DFT results

Q: What does r²SCAN give for Sc5MoRu6 (Immm, #71)?
A: The mean atomic volume is 16.0 Å³/atom.